Sr16UTa6TcO24N8 [P1, triclinic]; r²SCAN; unit cell volume: 833.3 Å³; number of atoms in the cell: 56
BaY3InSi2 [Pmmn, orthorhombic]; r²SCAN; unit-cell volume: 399.3 Å³; number of atoms in the cell: 14; volume per atom: 28.52 Å³